Within HSE, the (0001) surface plane of Ba$_2$Mg$_{12}$Sn$_7$ (P-3) (outermost layer BaMg$_6$Sn$_3$, subsurface Sn, from the bulk band edges) is found to have a surface ionisation energy of 3.51 eV.

Mg on Cu's site in BiCu3S3 (P212121) (site 4a at 0.06 0.17 0.6, in the growth that favours it most) was studied in r²SCAN with HSE06 band edges, where its formation energy E$_f$ of the defect with charge +1 for a Fermi level at the top of the valence band equals 0.02 eV and its formation energy E$_f$ of the defect with charge -1 for a Fermi level at the top of the valence band equals 3.00 eV.

Interstitial Li in monoclinic HfO2 (P21/c) was studied in HSE, where its total spin moment for q = +1 equals 0 μB.

SrPd$_2$F$_8$ (C2/m) was studied in r²SCAN, where its valence-band separation E$_{v1}$ − E$_{v2}$ within the VBM spin channel equals 0.00 eV.

Cs3Na2ScF9 (P-3m1) was studied in HSE, where its calculated energy gap for one spin direction equals 9.59 eV.

Ni$_2$Sn$_3$ (P6$_3$/mmc) was studied in r²SCAN, where its rigidity modulus equals 53.3 GPa, its Young's modulus equals 137 GPa, its Poisson's coefficient ν equals 0.29, its crystal density equals 8.42 g/cm^3, its K equals 107 GPa and its elastic anisotropy index Aᵁ equals 0.22.

Sr$_3$Mg$_6$Zn$_5$ (Pmmn) was studied in r²SCAN, where its average net Bader charge per Sr atom equals 1.25 e, its average net Bader charge per Mg atom equals 1.16 e and its average net Bader charge per Zn atom equals -2.15 e.

Within r²SCAN, BaCoNiP2 (I-4m2) is found to have a relative change in magnetic moment per unit volumetric strain, (dM/M)/(dV/V) of 1.24 and a K of 82.8 GPa.

Within r²SCAN+rVV10, HgSiAsH (P3m1) is found to have an energy spacing of the two uppermost valence bands of 1.23 eV.

Within r²SCAN+rVV10, ordered HgSe$_{0.75}$Te$_{0.25}$ (R-3m) is found to have an atomic volume of 24.2 Å³/atom.

MgSe (P6$_3$/m) (temp. 300 K) was studied in r²SCAN+rVV10, where its κ$_L$ equals 4.1 W/mK, its isotopically pure lattice thermal conductivity equals 4.2 W/mK, its κ$_L$ at 100 nm grain size equals 2.5 W/mK, its lattice contribution to the thermal diffusivity equals 3.4 mm²/s, its C$_V$/V equals 1.21 MJ/(m³ K) and its heat-capacity-weighted anharmonic linewidth-to-frequency ratio in percent equals 1.3.

Gd2Ni2Al (Immm) was studied in r²SCAN, where its occupation n_3p per Al atom equals 2.4 and its occupied Al 3p band centre relative to E$_F$ equals -2.43 eV.